Simulation summary

1. wolframite InTaO4 in P2/c, -1% biaxial strain in the (001) plane: PET-OMat-S (machine-learned potential) lowest q = 0 optical phonon frequency ν$_{opt}$ (minus sign if imaginary) 103.4 cm⁻¹
2. γ′-TiCo$_{3}$, +0.75% biaxial strain in the (001) plane: r2SCAN (remark: doubtful) lowest q = 0 optical phonon frequency ν$_{opt}$ (minus sign if imaginary) 182.0 cm⁻¹
3. cubic Ru$_{3}$Al in Fm-3m, cubic, on the lattice of Fe3Al: HSE06 lowest q = 0 optical phonon frequency ν$_{opt}$ (minus sign if imaginary) 245.6 cm⁻¹
4. trigonal HfPtSSe$_{3}$ in P3m1, trigonal, at 1.5 GPa: rVV10 lowest q = 0 optical phonon frequency ν$_{opt}$ (minus sign if imaginary) 29.13 cm⁻¹
5. trigonal Sn$_{2}$Ge$_{5}$Si in P3m1, trigonal: PET-OMat-S (machine-learned potential) lowest q = 0 optical phonon frequency ν$_{opt}$ (minus sign if imaginary) 38.02 cm⁻¹
6. rhombohedral Hf$_{2}$VMo$_{2}$ in R-3m, rhombohedral, +1.2% uniaxial strain along [11-20]: r2SCAN lowest q = 0 optical phonon frequency ν$_{opt}$ (minus sign if imaginary) 119.9 cm⁻¹
7. rhombohedral In$_{4}$AlN$_{5}$ in R3m, rhombohedral: PBEsol lowest q = 0 optical phonon frequency ν$_{opt}$ (minus sign if imaginary) 53.86 cm⁻¹
8. tetragonal RhPdZn$_{2}$ in P4/mmm, tetragonal: PBEsol lowest q = 0 optical phonon frequency ν$_{opt}$ (minus sign if imaginary) 89.17 cm⁻¹, phonon resistivity ρ$_{ph}$ perpendicular to c at T = 300 K 3.445 μΩ-cm, phonon resistivity ρ$_{ph}$ parallel to c at T = 300 K 4.235 μΩ-cm, dimensionless electron–phonon coupling λ$_{el}$-ph 0.089, mean free path l$_{e}$ of conduction electrons at 300 K 42.70 nm
9. rhombohedral PbCaS$_{2}$ in R-3m, rhombohedral: r2SCAN lowest q = 0 optical phonon frequency ν$_{opt}$ (minus sign if imaginary) 67.47 cm⁻¹, isotropic average of the lattice thermal conductivity tensor at 300 K 2.416 W/mK, phonon thermal conductivity κ$_{ph}$ in the plane normal to c at 300 K 2.537 W/mK, c-axis component of the lattice thermal conductivity tensor at 300 K 2.174 W/mK, average κ$_{L}$ at 300 K (isotopically pure) 2.426 W/mK
10. rhombohedral Ti$_{3}$Nb$_{3}$Au$_{2}$ in R32, rhombohedral: PBEsol lowest q = 0 optical phonon frequency ν$_{opt}$ (minus sign if imaginary) 89.24 cm⁻¹, phonon resistivity ρ$_{ph}$ perpendicular to c at T = 300 K 61.11 μΩ-cm, phonon resistivity ρ$_{ph}$ parallel to c at T = 300 K 66.40 μΩ-cm, dimensionless electron–phonon coupling λ$_{el}$-ph 0.307, mean free path l$_{e}$ of conduction electrons at 300 K 5.276 nm
11. trigonal SrLaAg$_{2}$Sb$_{2}$ in P-3m1, trigonal: HSE06 lowest q = 0 optical phonon frequency ν$_{opt}$ (minus sign if imaginary) 59.54 cm⁻¹
12. orthorhombic CuTlSSe in I2$_{1}$2$_{1}$2$_{1}$, orthorhombic: PET-MAD-S 1.6 (machine-learned potential) lowest q = 0 optical phonon frequency ν$_{opt}$ (minus sign if imaginary) 50.56 cm⁻¹
13. tetragonal Ru$_{2}$NiAl$_{3}$ in P4/mmm, tetragonal: PBEsol lowest q = 0 optical phonon frequency ν$_{opt}$ (minus sign if imaginary) 126.0 cm⁻¹
14. monoclinic YAgS$_{2}$ in C2, monoclinic: PBEsol lowest q = 0 optical phonon frequency ν$_{opt}$ (minus sign if imaginary) 53.07 cm⁻¹, orientationally averaged electronic relative permittivity ε$_{r}$,∞ 8.133, isotropic average of the lattice thermal conductivity tensor at 300 K 1.489 W/mK, average κ$_{L}$ at 300 K (isotopically pure) 1.491 W/mK, static refractive index n(0) averaged over directions 2.852
15. tetragonal WVPd$_{4}$ in P4/mmm, tetragonal: PET-OMAD-S (machine-learned potential) lowest q = 0 optical phonon frequency ν$_{opt}$ (minus sign if imaginary) 64.32 cm⁻¹
16. RbNaHgF6 in P312: LDA (remark: doubtful: a missing or small moment may come from starting with too little spin, or none) lowest q = 0 optical phonon frequency ν$_{opt}$ (minus sign if imaginary) 18.50 cm⁻¹
17. tetragonal SrCo$_{2}$B$_{2}$N in I4/mmm, tetragonal, at 5 GPa: PBEsol lowest q = 0 optical phonon frequency ν$_{opt}$ (minus sign if imaginary) 165.9 cm⁻¹
18. cubic AuAgZnIn in F-43m, cubic: PET-OMAD-S (machine-learned potential) lowest q = 0 optical phonon frequency ν$_{opt}$ (minus sign if imaginary) 74.54 cm⁻¹
19. rhombohedral La$_{2}$Rh$_{3}$Ge in R-3m, rhombohedral, -3% biaxial strain in the (0001) plane: PBEsol lowest q = 0 optical phonon frequency ν$_{opt}$ (minus sign if imaginary) 67.85 cm⁻¹
20. chalcopyrite CuTlTe$_{2}$: PET-MAD-S 1.6 (machine-learned potential) lowest q = 0 optical phonon frequency ν$_{opt}$ (minus sign if imaginary) 44.46 cm⁻¹
21. tetragonal NbNO in I4$_{1}$md, tetragonal: r2SCAN lowest q = 0 optical phonon frequency ν$_{opt}$ (minus sign if imaginary) 89.12 cm⁻¹, isotropic average of the lattice thermal conductivity tensor at 300 K 9.495 W/mK, phonon thermal conductivity κ$_{ph}$ in the plane normal to c at 300 K 11.81 W/mK, average κ$_{L}$ at 300 K (isotopically pure) 9.498 W/mK
22. orthorhombic Pb$_{2}$MgSSe$_{2}$ in Imm2, orthorhombic: PBEsol lowest q = 0 optical phonon frequency ν$_{opt}$ (minus sign if imaginary) 39.96 cm⁻¹
23. tetragonal CdZnSi$_{2}$As$_{4}$ in I-4, tetragonal, +1% biaxial strain in the (100) plane: PET-MAD-S 1.6 (machine-learned potential) lowest q = 0 optical phonon frequency ν$_{opt}$ (minus sign if imaginary) 64.38 cm⁻¹
24. hexagonal InYO$_{2}$ in P6$_{3}$/mmc, hexagonal: HSE06 lowest q = 0 optical phonon frequency ν$_{opt}$ (minus sign if imaginary) 49.53 cm⁻¹